According to HSE06, TiRb3Se3 [C2/m] has a sizes of the largest moments within atomic spheres (Ti) of 0.56 μB.

At the HSE06 level, Ta4TiS8 [P6_3/mmc] shows a sizes of the largest moments within atomic spheres (Ti) of 0.81 μB.

At the HSE06 level, BaCo2(PO4)2·H2O [C2] shows a sizes of the largest moments within atomic spheres (Co) of 2.61 μB.

At the HSE06 level, PdAsO4 [C2/c] shows a sizes of the largest moments within atomic spheres (Pd) of 0.52 μB and a sizes of the largest moments within atomic spheres (O) of 0.15 μB.

According to HSE06, TaCrPb2O6 [Fm-3m] has a sizes of the largest moments within atomic spheres (Cr) of 2.43 μB.

According to HSE06, CuInGaO4 [R3m] has a sizes of the largest moments within atomic spheres (Cu) of 0.77 μB.

At the HSE06 level, CoZnAc2O6 [Fm-3m] shows a sizes of the largest moments within atomic spheres (Co) of 1.05 μB.

According to HSE06, NiCr3P6O24 [P1] has a sizes of the largest moments within atomic spheres (Cr) of 1.69 μB, a sizes of the largest moments within atomic spheres (Ni) of 0.63 μB and a sizes of the largest moments within atomic spheres (O) of 0.12 μB.

According to HSE06, BaMoO3 [C2221] has a sizes of the largest moments within atomic spheres (Mo) of 0.87 μB.

According to HSE06, CrCoSbO6 [P4_2nm] has a sizes of the largest moments within atomic spheres (Cr) of 1.73 μB.

At the HSE06 level, manganese gallate [I-4] shows a sizes of the largest moments within atomic spheres (Mn) of 4.12 μB. Experimentally, MnGa2O4 (spinel, Fd-3m) has an ordered moment of 3.6 μB (for Mn, Mn2+ on tetrahedral A sites, neutron diffraction).

At the HSE06 level, SnAgCl6 [C2/m] shows a sizes of the largest moments within atomic spheres (Ag) of 0.41 μB and a sizes of the largest moments within atomic spheres (Cl) of 0.12 μB.